First-principles data

Pb5C3Ge2 (R3m) | PET-OMat-S (machine-learned potential) | volume of the conventional unit cell (hexagonal axes, Z = 3): 724.0 Å³ | volume per atom: 24.13 Å³
In₂AuPtLa (P4/nmm, #129) | PBEsol | volume of the conventional unit cell: 228.3 Å³ | number of formula units Z: 2
Ga₂Mg₂SrN₄ (C2/m, #12) | HSE06 | volume of the conventional unit cell: 232.0 Å³ | number of atoms in the cell: 18
normal spinel Mg2TiO4 (Fd-3m) | r2SCAN | volume of the conventional unit cell: 588.0 Å³ | number of atoms in the cell: 56